Calculated properties

compound & space group & functional & result \\
\hline
AlB3N3As & P-6m2 & rev-vdW-DF2 & unit cell volume (8 atoms) 116.4 Å³ \\
In2AlAsSb2 & I-4m2 & DFT-LDA & unit-cell volume 357.8 Å³; number of atoms in the cell 12; volume per atom 29.82 Å³ \\
Li2UBr6 & C2/m & GGA-PBEsol & unit cell volume 518.9 Å³; number of formula units Z 2 \\
WMo3S8 & P-6m2 & PBE+D3(BJ) & unit cell volume 207.5 Å³; number of formula units Z 1 \\
CdAtBr & P21/m & r2SCAN+rVV10 & unit cell volume 206.9 Å³; number of formula units Z 2 \\
Sr2Ag3In & Cm & revTPSS & cell volume (Z = 2) 310.0 Å³ \\
AsP & P2_13 & r2SCAN meta-GGA & unit-cell volume (Z = 4) 174.4 Å³ \\
Ru2Cu3Al5 & C2/m & MACE-MPA-0 (machine-learned potential) & volume of the conventional unit cell (20 atoms) 266.5 Å³; volume per atom 13.33 Å³ \\
SrInN & P4/nmm & r2SCAN meta-GGA & unit cell volume (6 atoms) 125.1 Å³ \\
V2TiMoSi4 & Pmm2 & SOGGA & conventional cell volume 108.4 Å³; number of formula units Z 1 \\
TiRuPtCu & Pmmm & r2SCAN meta-GGA & unit cell volume 55.12 Å³; number of atoms in the cell 4 \\
L1₁-ordered PtCu & - & GGA-PBEsol & volume of the conventional unit cell (hexagonal axes, Z = 3) 80.83 Å³ \\
Cs4TaV2PN8 & I-42d & r2SCAN+rVV10 & unit cell volume 1126 Å³; number of atoms in the cell 64; volume per atom 17.59 Å³ \\
LiZn2InTe4 & P2221 & r2SCAN+rVV10 & conventional cell volume 481.0 Å³; number of formula units Z 2 \\
Li2Cu5S5 & R-3m & r2SCAN meta-GGA & unit cell volume (hexagonal axes) 1125 Å³; number of formula units Z 6 \\
β-silicon nitride & - & GGA-PBEsol & cell volume (Z = 2) 147.9 Å³ \\
Y5ScCu4 & P4/mmm & r2SCAN meta-GGA & volume of the unit cell 225.6 Å³; number of formula units Z 1 \\
ZrSn2TiO8 & I-4 & rigid-ion Morse (force field) & cell volume 268.8 Å³; number of formula units Z 2 \\
LiTl2AsF6 & Fm-3m & r2SCAN meta-GGA & unit-cell volume (40 atoms) 588.8 Å³ \\
Zn5S4Te & I-4m2 & GGA-PBEsol & unit cell volume 416.6 Å³; number of formula units Z 2 \\
AuAlS2 & P2/c & HSE06 hybrid DFT & volume of the unit cell (Z = 2) 150.6 Å³ \\
Ta5Fe4Si4 & I4/m & GGA-PBE & unit cell volume 360.1 Å³; number of formula units Z 2; volume per atom 13.85 Å³ \\
Ca2ZnMn3N4 & P3m1 & r2SCAN+rVV10 & unit-cell volume 124.4 Å³; number of formula units Z 1 \\
Mg2SnSiP4 & I-4 & r2SCAN meta-GGA & unit cell volume 366.2 Å³; number of atoms in the cell 16 \\